Simulation summary

At the DFT-r2SCAN level, a neutral missing Mo atom in molybdenum boride (Mo₃B₂) (P4/mbm, no. 127) (2a position, fractional coordinates 0, 0, 0, molybdenum-rich environment) shows a ΔEf without atomic relaxation of 1.67 eV and a Δμ_tot of 0.0 μ_B.
At the DFT-r2SCAN level, a neutral missing Cr atom in chromium carbide (Cr₂₃C₆) (Fm3̄m, no. 225) (4a position, fractional coordinates 0, 0, 0, chromium-rich environment) shows a ΔEf without atomic relaxation of 0.24 eV and a Δμ_tot of -1.7 μ_B.
At the DFT-r2SCAN level, a neutral missing S atom in Bi₂(SO₄)₃ (dibismuth trisulfate) (C2/c, no. 15) (8f position, fractional coordinates 0.19, 0.41, 0.69, sulfur-rich environment) shows a ΔEf without atomic relaxation of 14.53 eV and a Δμ_tot of 2 μ_B.
According to DFT-r2SCAN, a neutral missing Sn atom in A15 niobium-three-tin (under tin-rich conditions) (remark: ends as Nb on Sn's site beside a vacancy of Nb) has a ΔEf without atomic relaxation of 4.61 eV.
At the r2SCAN+rVV10 level, a neutral missing S atom in ordered HgSe₀.₈S₀.₂ (R3m, no. 160) (under sulfur-rich conditions) (remark: ends as Hg on S's site beside a vacancy of Hg) shows a ΔEf without atomic relaxation of 2.68 eV.
At the DFT-r2SCAN level, a neutral missing Mg atom in MgS₂O₇ (magnesium disulfate) (P1̄, no. 2) (1h site at (0.5, 0.5, 0.5), Mg-rich conditions) shows a ΔEf without atomic relaxation of 11.57 eV and a Δμ_tot of 2 μ_B.
According to DFT-r2SCAN, a neutral missing Al atom in LaAlGe (lanthanum aluminum germanide) (I4₁md, no. 109) (under aluminum-rich conditions) has a ΔEf without atomic relaxation of 0.71 eV.
According to DFT-r2SCAN, a neutral missing Ni atom in Ni-Cu compound NiCu₃ (I4/mmm, no. 139) (under nickel-rich conditions) has a ΔEf without atomic relaxation of 0.94 eV and a Δμ_tot of 0.0 μ_B.